First-principles data

r2SCAN+rVV10 gives Bi$_2$MnSnS$_6$ (Pc) a net magnetic moment of 0.00 μB per formula unit.